Simulation summary

| formula | symmetry | system | theory | remark | result |
|---|---|---|---|---|---|
| zircon-type LuVO4 | I41/amd | +2.4% biaxial strain in the (001) plane | hybrid DFT (HSE06) | - | lowest optical phonon at the zone centre (negative if imaginary) 99.43 cm⁻¹ |
| Al₂GeTe | I4̄2d | substitutional Cr on the Al site | r2SCAN, against HSE06's band edges | - | defect's donor level, below the conduction-band bottom 1.40 eV; defect's acceptor level, above the valence-band top 0.90 eV; defect's deepest level, from the nearer band edge 0.74 eV |
| IrLaSi | P2₁3 | isolated P impurity | DFT (r2SCAN) | it replaces Si | heat of solution at saturation 0.46 eV; change of volume -4.7 Å³ per solute atom |
| Al₅Gd₃O₁₂ | Ia3̄d | - | an estimate of Ce³⁺'s light (r2SCAN+U ΔSCF and a learned potential's force constants) | - | estimated Stokes shift of Ce³⁺ 0.33 eV; estimated width of each of Ce³⁺'s two emission bands at 300 K 255 meV |
| Nb₄SbSe₈ | F4̄3m | (001) slab, 5.3 Å film | DFT (r2SCAN) | - | surface energy 0.32 J/m2 |
| CaMoN3 | C2/m | - | DFT (r2SCAN) | - | gap slope with pressure 7.7 meV/GPa; calculated gap slope with log volume -0.84 eV; calculated least direct gap slope with log volume -1.13 eV; hydrostatic bulk modulus 109 GPa |
| AsIn₂PSr | P2₁/m | - | r2SCAN+rVV10 | - | volume 26.7 Å³/atom |
| alpha-O₂Pb | - | -2.4% uniaxial strain along [100], other dimensions held | HSE12 | - | calculated smallest direct gap 0.627 eV |
| chalcopyrite InAlAs2 | I-42d | - | r2SCAN+rVV10 and r2SCAN | - | largest longitudinal e 0.03 C/m²; largest longitudinal d 0.3 pC/N; largest shear d 0.9 pC/N; size of hydrostatic d 0.0 pC/N; largest longitudinal g 2.7 mV m/N; largest thickness coupling k2 0.0 % |
| HfSiO4 | I41/amd | C migration by the vacancy mechanism, zircon-type, on O's site, paired with a vacancy of O, charge 0 | DFT (r2SCAN) | In r2SCAN a form with the empty site further from the guest, or the host further rearranged, lies up to 0.8 eV below the lowest compact form | migration barrier (along [1 0 0]) 1.94 eV; upper bound on the migration barrier (in all three dimensions) 2.22 eV |
| AgInSr₂ | P2₁/m | - | DFT (r2SCAN) | - | states at the Fermi level 0.65 per eV per atom |
| AlNi₆Si | P4/mmm | - | hybrid DFT (HSE06) | - | calculated band gap 0.00 eV |
| Br₆CdRb₂Tl | P2₁/c | - | r2SCAN+rVV10 | - | volume 33.8 Å³/atom |
| C14H8N2 | C2/c | - | r2SCAN+rVV10 | - | energy above hull 256 meV/atom; cohesive energy 5.57 eV/atom; density 1.42 g/cm³ |
| CoMg | P4/nmm | - | DFT (r2SCAN) | - | site moments (Mg) -0.03 μB; site moments (Co) 1.93 μB |
| CdGeRb₂Te₄ | I4̄2m | - | hybrid DFT (HSE06) | - | calculated band gap 1.30 eV |
| BaO₆Sr₂Te | R3̄ | - | DFT (r2SCAN) | - | quadrupole coupling size (O) 6.29 MHz; highest NQR line (O) 1.87 MHz |
| Ba₂I₆NaTl | R3 | - | DFT (PBEsol) | - | volume 46.7 Å³/atom |
| FeNi₅ | P6̄2m | - | DFT (PBEsol) | - | density 9.194 g/cm³; mean distance to the nearest neighbour 2.453 Å; lattice constant a 4.267 Å; lattice constant c 4.001 Å; mean distance from the Fe site to its 12 nearest neighbours 2.463 Å |
| anti-Ruddlesden-Popper I₂Na₄O | - | - | DFT (r2SCAN) | - | energy above hull 0.0 meV/atom; cohesive energy 2.84 eV/atom; density 3.50 g/cm³; formation energy with spin-orbit coupling -1.449 eV/atom |
| C14H18Br2I2N2 | P-1 | - | r2SCAN+rVV10 | - | quadrupole coupling size (Br) 358 MHz; highest NQR line (Br) 179 MHz |
| Al₂GaO₆Sc | C2/c | at 300 K | DFT (r2SCAN) | - | frequency below which heat is carried in 100 nm grains (50%) 106 cm-1; frequency below which heat is carried in 100 nm grains (90%) 360 cm-1 |
| CuGeO₆Te | C2/c | - | DFT (r2SCAN) | - | energy above hull 36 meV/atom; cohesive energy 4.19 eV/atom; density 6.14 g/cm³; formation energy with spin-orbit coupling -1.175 eV/atom |
| As₂CoNiZr₄ | Pm | - | DFT (r2SCAN) | - | elastic constant (C11) 279 GPa; elastic constant (C12) 92.8 GPa; elastic constant (C13) 82.1 GPa; elastic constant (C22) 244 GPa; elastic constant (C23) 111 GPa; elastic constant (C33) 216 GPa |